Computed values

Formula; Space group; Case; Method; Result
SiTeS; P21/c; -; r²SCAN+D4; lattice thermal conductivity in r2SCAN with dispersion forces at 300 K in the best direction 5.2 W/(m K)
ScOI; C2/m; temperature: 300; r²SCAN+rVV10; "lattice thermal conductivity in r2SCAN with dispersion forces at 300 K in the best direction 6.9 W/(m K); mean lattice thermal conductivity with one isotope of each element at 300 K by the Boltzmann equation in r2SCAN 3.94 W/(m K); share of the heat-carrying phonons' scattering that is by four-phonon collisions at 300 K by the Boltzmann equation in r2SCAN 14.0 %; free path beyond which half of the heat is carried at 300 K by the Boltzmann equation in r2SCAN 11.0 nm; lattice thermal conductivity along a at 300 K by the Boltzmann equation in r2SCAN 0.74 W/(m K); lattice thermal conductivity along b at 300 K by the Boltzmann equation in r2SCAN 6.85 W/(m K)"